| Crystal | Symmetry | Functional | Result |
|---|---|---|---|
| Ag₃Sn₅ | #47 | r2SCAN+SOC | unit cell volume 186.6 Å³; number of atoms in the cell 8 |
| YNbGe | I4/mmm | PBEsol | volume of the conventional unit cell 245.0 Å³; number of atoms in the cell 12 |
| RePt3 | I4/mmm | PBEsol | unit cell volume (8 atoms) 117.9 Å³ |
| α2-Ti₃Ga | - | r2SCAN+rVV10 | unit cell volume 128.2 Å³; number of formula units Z 2 |
| SrGa₂Se₂Te₂ | #66 | LDA | volume of the conventional unit cell (28 atoms) 788.1 Å³ |
| Ti₂RhPd₉ | #123 | r²SCAN | cell volume V 177.2 Å³; number of atoms in the cell 12; volume per atom 14.77 Å³ |
| AlTaO4 | I41md | SevenNet-0 (machine-learned potential) | unit cell volume (24 atoms) 254.0 Å³ |
| YPt₄Be₄ | #137 | r²SCAN | volume of the unit cell 245.7 Å³; number of atoms in the cell 18 |